{"formula": "V₂Rh₉Pd", "sg": "P4/mmm", "xc": "r²SCAN", "E_above_hull [meV per atom]": 20, "cohesion energy [eV per atom]": 5.47, "D(EF) [per eV per atom]": 0.83, "bare electronic specific heat coefficient γ [mJ/(mol K²)]": 23.5, "volumetric mass density [g/cm3]": 11.51}
{"formula": "Zr₄Ni₃As₈", "sg": "P4̄m2", "xc": "r²SCAN", "E_above_hull [meV per atom]": 15, "cohesion energy [eV per atom]": 4.82, "D(EF) [per eV per atom]": 0.28, "bare electronic specific heat coefficient γ [mJ/(mol K²)]": 10.1, "volumetric mass density [g/cm3]": 7.40}
{"formula": "CoTi₄Te₄", "sg": "Ibam", "xc": "r2SCAN+rVV10", "E_above_hull [meV per atom]": 54, "cohesion energy [eV per atom]": 4.57, "D(EF) [per eV per atom]": 0.45, "bare electronic specific heat coefficient γ [mJ/(mol K²)]": 9.54, "volumetric mass density [g/cm3]": 5.56, "formation energy per atom including spin-orbit coupling [eV per atom]": -0.713}
{"formula": "CrB-type vanadium monoboride (VB)", "xc": "PBEsol", "frequency of the lowest Γ-point optical mode (negative values denote imaginary frequencies) [cm-1]": 291.1, "direction-averaged CLTE at 300 K [10⁻⁶/K]": 4.900, "thermodynamic Grüneisen parameter γth at 300 K": 1.368, "constant-pressure heat capacity (Cp) at 300 K [J/(mol K)]": 33.30, "S(298.15 K) [J/(mol K)]": 23.44, "measured": "heat capacity 36.02 J/(mol K) (298 K), standard entropy 28 J/(mol K) (298 K)"}
{"formula": "Fe3Pt", "sg": "R-3m", "xc": "r²SCAN", "E_above_hull [meV per atom]": 60, "cohesion energy [eV per atom]": 5.07, "D(EF) [per eV per atom]": 0.51, "bare electronic specific heat coefficient γ [mJ/(mol K²)]": 4.80, "volumetric mass density [g/cm3]": 11.52, "formation energy per atom including spin-orbit coupling [eV per atom]": -0.145}
{"formula": "SrRhPt₂Ga₄", "sg": "R3̄m", "xc": "r²SCAN", "E_above_hull [meV per atom]": 100, "cohesion energy [eV per atom]": 4.46, "D(EF) [per eV per atom]": 0.48, "bare electronic specific heat coefficient γ [mJ/(mol K²)]": 9.04, "volumetric mass density [g/cm3]": 9.73, "formation energy per atom including spin-orbit coupling [eV per atom]": -0.702}
{"formula": "Sc₄Sb₂AsP", "sg": "P2/m", "xc": "r²SCAN", "E_above_hull [meV per atom]": 29, "cohesion energy [eV per atom]": 4.78, "D(EF) [per eV per atom]": 0.16, "bare electronic specific heat coefficient γ [mJ/(mol K²)]": 2.96, "volumetric mass density [g/cm3]": 4.91, "formation energy per atom including spin-orbit coupling [eV per atom]": -1.354}
{"formula": "Pt₂Ag₅", "sg": "C2/m", "xc": "r²SCAN", "E_above_hull [meV per atom]": 39, "cohesion energy [eV per atom]": 3.68, "D(EF) [per eV per atom]": 0.27, "bare electronic specific heat coefficient γ [mJ/(mol K²)]": 4.41, "volumetric mass density [g/cm3]": 13.3, "formation energy per atom including spin-orbit coupling [eV per atom]": 0.004}
{"formula": "Th₃Ni₂B₂C₃", "sg": "I4/mmm", "xc": "r²SCAN", "E_above_hull [meV per atom]": 7, "cohesion energy [eV per atom]": 6.77, "D(EF) [per eV per atom]": 0.44, "bare electronic specific heat coefficient γ [mJ/(mol K²)]": 10.3, "volumetric mass density [g/cm3]": 10.01, "formation energy per atom including spin-orbit coupling [eV per atom]": -0.540}
{"formula": "BiCuTe₂", "sg": "P3m1", "xc": "r2SCAN+rVV10, harmonic, at constant volume", "lattice specific heat at 298 K in the harmonic approximation (r2SCAN) [J/(mol K)]": 97.6}
{"formula": "Ca₄CoO₆", "sg": "R3̄c", "xc": "r2SCAN+U", "vib. entropy (50 K) [J/(mol K)]": 7, "vib. entropy (100 K) [J/(mol K)]": 38, "vib. entropy (200 K) [J/(mol K)]": 126, "vib. entropy (298 K) [J/(mol K)]": 207, "vib. entropy (600 K) [J/(mol K)]": 376, "vib. entropy (1000 K) [J/(mol K)]": 510}
{"formula": "Pd₆Zn₂B", "case": "thin film exposing the (111) face, about 9 Å thick (on the ordered crystal's own axes), with Rh for the outermost Pd", "xc": "PBEsol+DMFT", "electronic specific heat coefficient Cel/T [mJ/(mol K²)]": 21.726}
{"formula": "AgSH (silver hydrosulfide)", "sg": "Aem2", "xc": "r2SCAN+rVV10", "constant-volume heat capacity at 50 K [J/(mol K)]": 24.3, "constant-volume heat capacity at 100 K [J/(mol K)]": 35.7, "constant-volume heat capacity at 200 K [J/(mol K)]": 49.5, "constant-volume heat capacity at 298 K [J/(mol K)]": 56.7, "constant-volume heat capacity at 600 K [J/(mol K)]": 64.2, "constant-volume heat capacity at 1000 K [J/(mol K)]": 68.4}
{"formula": "Rb₂Zr₃OF₁₂", "sg": "R3̄m", "xc": "r²SCAN", "constant-volume heat capacity at 50 K [J/(mol K)]": 77, "constant-volume heat capacity at 100 K [J/(mol K)]": 184, "constant-volume heat capacity at 200 K [J/(mol K)]": 319, "constant-volume heat capacity at 298 K [J/(mol K)]": 376, "constant-volume heat capacity at 600 K [J/(mol K)]": 428, "constant-volume heat capacity at 1000 K [J/(mol K)]": 441}
{"formula": "Nb2Ru3Sn2", "sg": "R3m", "xc": "r²SCAN", "vib. entropy (50 K) [J/(mol K)]": 14.0, "vib. entropy (100 K) [J/(mol K)]": 63.0, "vib. entropy (200 K) [J/(mol K)]": 154.7, "vib. entropy (298 K) [J/(mol K)]": 217.7, "vib. entropy (600 K) [J/(mol K)]": 335.3, "vib. entropy (1000 K) [J/(mol K)]": 424.2}
{"formula": "amorphous C85B10Si5 at 3.046 g/cm³", "xc": "r2SCAN+rVV10", "remark": "a learned potential made the glass", "vibrational contribution to the entropy at 300 K [k_B per atom]": 0.570, "zero-point vibrational energy (ZPVE) [meV per atom]": 156}
{"formula": "Co₂NiAl", "sg": "P4/mmm", "case": "-3% uniaxial strain along [110], other dimensions held", "xc": "PBEsol+DMFT", "electronic specific heat coefficient Cel/T [mJ/(mol K²)]": 53.56}
{"formula": "Y₄CuS₂", "sg": "Cmcm", "xc": "r²SCAN", "E_above_hull [meV per atom]": 8, "cohesion energy [eV per atom]": 5.13, "D(EF) [per eV per atom]": 0.47, "bare electronic specific heat coefficient γ [mJ/(mol K²)]": 7.70, "volumetric mass density [g/cm3]": 4.84}
{"formula": "HfTaC₂", "sg": "P4/mmm", "xc": "PET-OMAD-S (machine-learned potential)", "S(298.15 K) [J/(mol K)]": 81.28}
{"formula": "Li₄FeSi₂O₇", "sg": "Cc", "xc": "a learned potential, harmonic, on a structure that the potential relaxed and DFT didn't", "upper-to-lower edge frequency ratio of the lowest phonon band gap (machine-learning potential, 1 if no gap)": 1.12, "zero-point energy from a machine-learned potential [meV per atom]": 87.2, "vibrational entropy at 298 K from a machine-learning potential [J/(mol K)]": 196}
{"formula": "La₃Co₂Zn₄", "sg": "C2/m", "xc": "r²SCAN", "E_above_hull [meV per atom]": 116, "cohesion energy [eV per atom]": 3.18, "D(EF) [per eV per atom]": 0.56, "bare electronic specific heat coefficient γ [mJ/(mol K²)]": 11.88, "volumetric mass density [g/cm3]": 6.70}
{"formula": "Zr₂CoAs₄", "sg": "P4̄m2", "xc": "PBEsol+DMFT", "electronic specific heat coefficient Cel/T [mJ/(mol K²)]": 10.990}
{"formula": "Sr₃Ag₂Bi₃", "sg": "Cmcm", "xc": "r2SCAN+rVV10", "E_above_hull [meV per atom]": 66, "cohesion energy [eV per atom]": 3.20, "D(EF) [per eV per atom]": 0.30, "bare electronic specific heat coefficient γ [mJ/(mol K²)]": 5.68, "volumetric mass density [g/cm3]": 7.44, "formation energy per atom including spin-orbit coupling [eV per atom]": -0.714}
{"formula": "VTe₂ (vanadium ditelluride)", "sg": "R3m", "xc": "r2SCAN+rVV10", "E_above_hull [meV per atom]": 136, "cohesion energy [eV per atom]": 3.72, "D(EF) [per eV per atom]": 0.11, "bare electronic specific heat coefficient γ [mJ/(mol K²)]": 0.75, "volumetric mass density [g/cm3]": 6.49, "formation energy per atom including spin-orbit coupling [eV per atom]": -0.405}
{"formula": "Sc₂Cu₂Sn", "sg": "Cmmm", "xc": "r²SCAN", "E_above_hull [meV per atom]": 43, "cohesion energy [eV per atom]": 4.27, "D(EF) [per eV per atom]": 0.80, "bare electronic specific heat coefficient γ [mJ/(mol K²)]": 9.45, "volumetric mass density [g/cm3]": 6.13, "formation energy per atom including spin-orbit coupling [eV per atom]": -0.448}
{"formula": "RbBa₂Bi₂O₇", "sg": "I4mm", "xc": "r²SCAN", "E_above_hull [meV per atom]": 0.0, "cohesion energy [eV per atom]": 4.33, "D(EF) [per eV per atom]": 0.11, "bare electronic specific heat coefficient γ [mJ/(mol K²)]": 3.1, "volumetric mass density [g/cm3]": 7.17, "formation energy per atom including spin-orbit coupling [eV per atom]": -1.813}
{"formula": "Ni5Co2Sn", "sg": "I4/mmm", "case": "at 5 GPa", "xc": "PBEsol+DMFT", "electronic specific heat coefficient Cel/T [mJ/(mol K²)]": 123.60}
{"formula": "La₆MgGe₂S₁₄", "sg": "P3", "xc": "r²SCAN", "vib. entropy (50 K) [J/(mol K)]": 69, "vib. entropy (100 K) [J/(mol K)]": 228, "vib. entropy (200 K) [J/(mol K)]": 511, "vib. entropy (298 K) [J/(mol K)]": 711, "vib. entropy (600 K) [J/(mol K)]": 1092, "vib. entropy (1000 K) [J/(mol K)]": 1382}
{"formula": "La₂MgNi₃P₄", "sg": "P4̄m2", "xc": "r²SCAN", "E_above_hull [meV per atom]": 83, "cohesion energy [eV per atom]": 4.74, "D(EF) [per eV per atom]": 0.30, "bare electronic specific heat coefficient γ [mJ/(mol K²)]": 7.0, "volumetric mass density [g/cm3]": 6.05}
{"formula": "Nb₃Pb", "sg": "Cmcm", "xc": "PBEsol+DMFT", "electronic specific heat coefficient Cel/T [mJ/(mol K²)]": 7.524}
{"formula": "YRh₆Ga₅", "sg": "Cmmm", "xc": "r²SCAN", "E_above_hull [meV per atom]": 26, "cohesion energy [eV per atom]": 5.01, "D(EF) [per eV per atom]": 0.34, "bare electronic specific heat coefficient γ [mJ/(mol K²)]": 9.5, "volumetric mass density [g/cm3]": 10.07}
{"formula": "Sm2O2(CN2)", "sg": "P-3m1", "xc": "r²SCAN", "vib. entropy (50 K) [J/(mol K)]": 9.8, "vib. entropy (100 K) [J/(mol K)]": 37.1, "vib. entropy (200 K) [J/(mol K)]": 94.5, "vib. entropy (298 K) [J/(mol K)]": 141.4, "vib. entropy (600 K) [J/(mol K)]": 241.5, "vib. entropy (1000 K) [J/(mol K)]": 322.7}